## monoclinic Al2Ti12Cs3Sb6 (No. 12)
r2SCAN+rVV10 results
net moment: 0.00 μB per formula unit